First-principles data

compound & space group & theory & result \\
\hline
C7H18N2O6 & P21 & HSE06 hybrid DFT & calculated direct band gap 5.46 eV; calculated E_g^SOC 5.43 eV \\
Cs2TlCd2Cl7 & I4/mmm, #139 & HSE06 hybrid DFT & calculated direct band gap 4.46 eV; calculated E_g^SOC 3.90 eV; calculated lowest direct energy gap with spin–orbit effects 4.44 eV \\
AgSiF6 & P-1 & HSE06 hybrid DFT & calculated direct band gap 2.99 eV \\
PdVO4 & I41md, #109 & HSE06 hybrid DFT & calculated direct band gap 1.78 eV \\
Ba2CdSe3 & Pnma, #62 & HSE06 hybrid DFT & calculated direct band gap 2.59 eV \\
Fr3NpF7 & Cm, #8 & HSE06 hybrid DFT & calculated direct band gap 4.26 eV \\
Na5Eu4Si4O16F & I-4 & HSE06 hybrid DFT & calculated direct band gap 3.52 eV \\
BaZr(PO4)2 & P-3m1, #164 & HSE06 hybrid DFT & calculated direct band gap 5.76 eV; calculated E_g^SOC 5.66 eV \\